At the Stillinger-Weber (force field) level, Cd2ZnS2Se (I-4m2, no. 119) shows a volume of the unit cell (12 atoms) of 286.2 Å³.
At the r2SCAN+rVV10 level, KMo3Te3 (P63/m) shows a volume of the unit cell of 370.4 Å³, a number of formula units Z of 2 and a volume per atom of 26.46 Å³.
At the GGA-PBEsol level, zinc-blende MgSe shows a volume of the unit cell (8 atoms) of 209.5 Å³ and a volume per atom of 26.19 Å³.
At the r²SCAN level, Ti5MoIr4 (P4/mmm) shows a volume of the unit cell of 150.4 Å³, a number of atoms in the cell of 10 and a volume per atom of 15.04 Å³.
According to r²SCAN, α-Mg2SiO4 has a volume of the unit cell of 289.2 Å³ and a number of atoms in the cell of 28.
At the revPBE level, hcp Cu (P63/mmc) shows a volume of the unit cell (2 atoms) of 24.49 Å³.
At the revTPSS level, La5Ge3 (P6_3/mcm, no. 193) shows a volume of the unit cell of 474.9 Å³, a number of atoms in the cell of 16 and a volume per atom of 29.68 Å³.
According to GGA-PBE, ordered Hf0.5Zr0.5TaO4 (P-4m2, no. 115) has a volume of the unit cell of 132.5 Å³ and a number of atoms in the cell of 12.
According to r²SCAN, MgCN2 (R-3m, no. 166) has a volume of the unit cell (hexagonal axes) of 130.3 Å³ and a number of formula units Z of 3.
At the r2SCAN+rVV10 level, Tl3MoO4(HSeO3)·2H2O (P1, no. 1) shows a volume of the unit cell of 289.6 Å³ and a number of formula units Z of 1.
At the PBE0 level, LuBO3 (Cmcm, no. 63) shows a volume of the unit cell of 266.0 Å³ and a number of atoms in the cell of 20.
At the GGA-PBEsol level, Ca2TiSnO6 (I4/m, no. 87) shows a volume of the unit cell of 236.4 Å³ and a number of formula units Z of 2.
According to r2SCAN+U, Rb3Ba2PuO6 (C2/m, no. 12) has a volume of the unit cell (24 atoms) of 487.7 Å³ and a volume per atom of 20.32 Å³.
According to MACE-MPA-0+D3(BJ) (machine-learned potential), LiGeNO (Pmmn) has a volume of the unit cell (8 atoms) of 70.90 Å³.
According to r²SCAN, Cs2MnGaH6 (P-3m1) has a volume of the unit cell (Z = 1) of 157.2 Å³.
At the EAM (force field) level, WMo3 (P4/mmm) shows a volume of the unit cell (4 atoms) of 63.02 Å³.